{"compound": "h-BN", "space_group": "P63/mmc", "system": "at 600 K", "method": "r2SCAN+rVV10", "Λ_median of heat-carrying phonons [nm]": 31, "median group velocity of heat-carrying phonons [km s⁻¹]": 11, "median phonon scattering time for heat-carrying modes [ps]": 2.6}